Calculated properties

Compound	Space group	Case	Method	Remark	Result
RuRh3Al4 intermetallic	Pmmm, No. 47	neutral ruthenium antisite on the rhodium site (site 1 of 2), 32 atoms per supercell	PBEsol	-	density of electronic states g(E) within roughly 0.4 eV on either side of the Fermi level 0.254 states/eV per atom
MgCu6Si2 (magnesium copper silicide)	P4/mmm, No. 123	neutral magnesium vacancy defect, 36 atoms per supercell	rev-vdW-DF2	-	density of electronic states g(E) within roughly 0.4 eV on either side of the Fermi level 0.304 states/eV per atom
Cr3Si-type trimolybdenum silicide	-	-	r2SCAN	-	density of electronic states g(E) within roughly 0.4 eV on either side of the Fermi level 0.462 states/eV per atom
Ru2Co3	C2/m	-	HSEsol	-	density of electronic states g(E) within roughly 0.4 eV on either side of the Fermi level 0.506 states/eV per atom; DOS spin polarization near E_F -9.41 %; largest atomic spin magnetic moment 2.092 μ_B
TaNb2MoC4 (tantalum niobium molybdenum carbide)	P-1, No. 2	P-1 atomic arrangement	r2SCAN	doubtful: the cells may differ in a second way, such as a distortion that only some of them made, so their differences needn't come from the stated change	density of electronic states g(E) within roughly 0.4 eV on either side of the Fermi level 0.287 states/eV per atom; total energy with respect to the C2/m-ordered phase -7.053 meV atom⁻¹
Al4As3Ga2N3	Pmm2, No. 25	-	revTPSS	-	density of electronic states g(E) within roughly 0.4 eV on either side of the Fermi level 0.072 states/eV per atom
SnSi5C3Ge3	P3m1	-	PBEsol	doubtful	density of electronic states g(E) within roughly 0.4 eV on either side of the Fermi level 0.292 states/eV per atom
Ba2Sr2Pd intermetallic	P4/mmm, No. 123	-	HSE06	-	density of electronic states g(E) within roughly 0.4 eV on either side of the Fermi level 0.674 states/eV per atom
MgYRh intermetallic	Pnma, No. 62	aluminum substitutional on magnesium, sublattice concentration 1/8	PBEsol	-	density of electronic states g(E) within roughly 0.4 eV on either side of the Fermi level 0.525 states/eV per atom
NbV3O8 (niobium vanadium oxide)	P2/m, No. 10	-	PBEsol	-	density of electronic states g(E) within roughly 0.4 eV on either side of the Fermi level 0.505 states/eV per atom; DOS spin polarization near E_F 80.26 %; largest atomic spin magnetic moment 1.401 μ_B
Hf3Zr3NbN8 (hafnium zirconium niobium nitride)	R-3m, No. 166	vanadium substitutional on zirconium, sublattice concentration 1/6	PBEsol	-	density of electronic states g(E) within roughly 0.4 eV on either side of the Fermi level 0.315 states/eV per atom; DOS spin polarization near E_F 1.28 %; net spin magnetization integrated over the cell 1.356 μ_B; largest atomic spin magnetic moment 1.153 μ_B
Ge3Sb2SeTe5	Cm	neutral Cu interstitial, 33-atom cell	HSEsol	-	density of electronic states g(E) within roughly 0.4 eV on either side of the Fermi level 0.305 states/eV per atom
CaFe2BiO6 (calcium iron bismuth oxide)	R3, No. 146	manganese substitutional on iron (site 2 of 2), with 25% manganese	r2SCAN	-	density of electronic states g(E) within roughly 0.4 eV on either side of the Fermi level 0.155 states/eV per atom; DOS spin polarization near E_F 30.34 %; net spin magnetization integrated over the cell 17 μ_B; largest atomic spin magnetic moment 3.849 μ_B
Fe2CoB2 (iron cobalt boride)	P2/m, No. 10	-	MGGAC	-	density of electronic states g(E) within roughly 0.4 eV on either side of the Fermi level 0.519 states/eV per atom; DOS spin polarization near E_F -54.90 %; largest atomic spin magnetic moment 2.647 μ_B
Zr6BiSb (zirconium bismuth antimonide)	Pm-3, No. 200	neutral antimony vacancy defect, 32 atoms per supercell	PBEsol	-	density of electronic states g(E) within roughly 0.4 eV on either side of the Fermi level 1.323 states/eV per atom
NaPrRuH6 (sodium praseodymium ruthenium hydride)	F-43m, No. 216	-	r2SCAN	-	density of electronic states g(E) within roughly 0.4 eV on either side of the Fermi level 0.469 states/eV per atom; DOS spin polarization near E_F 100 %; largest atomic spin magnetic moment 1.874 μ_B
LiFePb2O6 (lithium iron lead oxide)	R3, No. 146	neutral lead vacancy defect (site 2 of 2), 40 atoms per supercell	r2SCAN	-	density of electronic states g(E) within roughly 0.4 eV on either side of the Fermi level 0.152 states/eV per atom; DOS spin polarization near E_F -78.92 %; net spin magnetization integrated over the cell 8.079 μ_B; largest atomic spin magnetic moment 1.915 μ_B
WMoRu5Co intermetallic	Amm2, No. 38	neutral tungsten antisite on the molybdenum site, 32 atoms per supercell	HSE06	-	density of electronic states g(E) within roughly 0.4 eV on either side of the Fermi level 0.606 states/eV per atom
In6N2AsPSb2	Cm	-	WC	-	density of electronic states g(E) within roughly 0.4 eV on either side of the Fermi level 0.193 states/eV per atom
Sc5Si3 (scandium silicide)	P6_3/mcm, No. 193	gadolinium substitutional on scandium (8-fold site), sublattice concentration 1/20	PBEsol+SOC	-	density of electronic states g(E) within roughly 0.4 eV on either side of the Fermi level 0.700 states/eV per atom; net spin magnetization integrated over the cell 7.316 μ_B; largest atomic spin magnetic moment 6.810 μ_B; maximum absolute local orbital moment 0.019 μ_B
V3Ta2WC6 (vanadium tantalum tungsten carbide)	P4mm, No. 99	-	HSE06	-	density of electronic states g(E) within roughly 0.4 eV on either side of the Fermi level 0.340 states/eV per atom
Hf5Si3 (hafnium silicide)	P6_3/mcm, No. 193	zirconium substitutional on hafnium (15-fold site), with 10% zirconium	LAK	-	density of electronic states g(E) within roughly 0.4 eV on either side of the Fermi level 0.448 states/eV per atom
YPd2Zn5	C2/m	-	PBEsol	-	density of electronic states g(E) within roughly 0.4 eV on either side of the Fermi level 0.417 states/eV per atom
TaNb4VN6 (tantalum niobium vanadium nitride)	R3, No. 146	neutral vanadium antisite on the tantalum site, 48 atoms per supercell	HSE06	-	density of electronic states g(E) within roughly 0.4 eV on either side of the Fermi level 0.155 states/eV per atom